Computed values

orthorhombic CrMn₆Al₅ (Cmmm); r2SCAN meta-GGA; states at the Fermi level: 0.49 per eV per atom